r2SCAN+rVV10 gives monoclinic ScTi2Te4 in C2/m a mean Bader basin volume (Sc) of 11.7 Å³, a mean Bader basin volume (Ti) of 12.1 Å³ and a mean Bader basin volume (Te) of 36.8 Å³.